Simulation summary

| Formula | Space group | Theory | Remark | Result |
|---|---|---|---|---|
| CsVSSe₂ | #2 | r2SCAN meta-GGA | other calculations of this phase find no net moment | magnetic moment 1.0 μB/formula unit |
| intermetallic La₆RuPt | #11 | DFT (PBEsol) | - | magnetic moment 0.00 μB per formula unit |
| scandium zirconium niobium phosphide (Sc₅Zr₂NbP₈) | #160 | r2SCAN meta-GGA | - | total magnetic moment 0.00 μB/formula unit |
| titanium cadmium boride (Ti₂Cd₇B₂) | #187 | r2SCAN meta-GGA | - | total spin moment 0.00 μB/formula unit |
| copper chloride (CuCl₃) | #12 | r2SCAN+D3(BJ) | not the ground state | total moment μ_tot 2.0 μB per formula unit |
| potassium zinc phosphide (KZn₄P₃) | #63 | r2SCAN meta-GGA | - | magnetic moment 0.00 μB per formula unit |
| magnesium gallium aluminum oxide (Mg₂Ga₂Al₄O₁₁) | #12 | r2SCAN meta-GGA | - | total moment μ_tot 0.00 μB per formula unit |
| KU2Se6 | Immm | HISS | doubtful: the k-mesh, or the interpolation on it, may be too coarse | magnetic moment per formula unit 3.40 μB |
| intermetallic Pd₂Pt₉Cu | #123 | r2SCAN meta-GGA | - | total spin moment per formula unit 0.65 μB |
| bismuth sesquioxide (Bi₂O₃) | #129 | HSE06+D3 | - | total magnetic moment 0.00 μB/formula unit |
| K2TaCl6 | I4/mmm | r2SCAN+rVV10 | - | net magnetic moment 0.00 μB/formula unit |
| intermetallic MnPt₁₂Zn₃ | #123 | r2SCAN meta-GGA | - | magnetic moment per formula unit 4.18 μB |
| Mg2TiGeO6 | R3 | r2SCANh | - | net magnetic moment 0.00 μB per formula unit |
| K2UF6 | P-62m | HSE06 hybrid DFT | other calculations of this phase find no net moment | net magnetic moment 2.00 μB/formula unit |
| Sr₃CaN₂Cl₂ | #8 | optB86b-vdW | - | total moment μ_tot 0.00 μB per formula unit |
| Ba₅Mn₆C₂P₆ | #6 | r2SCAN meta-GGA | - | total magnetic moment per formula unit 0.01 μB |
| ThCI₃ | #12 | r2SCAN+rVV10 | - | magnetic moment 0.00 μB per formula unit |
| intermetallic Th₃Mn₂Co₃Al | #38 | r2SCAN meta-GGA | - | total moment μ_tot 8.60 μB per formula unit |
| ytterbium vanadate (YbVO₄) | #141 | revPBE+D3 | - | magnetic moment 1.00 μB/formula unit |
| DyPdAl | Pnma | r2SCAN meta-GGA | 4f moments left out | total moment μ_tot 0.00 μB per formula unit |
| magnesium iron selenide (Mg₂Fe₂Se₅) | #13 | r2SCAN+rVV10 | - | total spin moment per formula unit 0.00 μB |
| intermetallic Co₂NiGa₃ | #164 | HSE06 hybrid DFT | - | total magnetic moment 2.38 μB per formula unit |
| NiFe3O5F | P21 | r2SCAN+U | - | magnetic moment 0.00 μB per formula unit |
| CoNi2In3 | P-3m1 | HSE06 hybrid DFT | another spin order may be lower | total spin moment 1.97 μB/formula unit |
| potassium zinc arsenide (KZnAs) | #194 | r2SCANh | - | net magnetic moment 0.00 μB per formula unit |
| GeRu₂O₇ | #15 | r2SCAN+U | - | total magnetic moment 0.00 μB per formula unit |
| Heusler Pd₂HfIn | - | HSE06 hybrid DFT | - | magnetic moment 0.26 μB per formula unit |
| BaSrSiS4 | P21/m | r2SCAN+rVV10 | - | magnetic moment 0.00 μB/formula unit |
| pyrochlore Cd₂Re₂O₇ | - | WC | - | net moment 0.02 μB/formula unit |
| calcium platinum arsenide (Ca₂Pt₆As₃) | #189 | r2SCAN meta-GGA | - | net magnetic moment 0.00 μB/formula unit |
| intermetallic Ru₂Co₃ | #12 | PBEsol+SOC | another spin order may be lower | total magnetic moment 4.28 μB/formula unit |
| intermetallic Sc₃CoPt₂ | #123 | MGGAC | another spin order may be lower | net moment per formula unit 0.90 μB |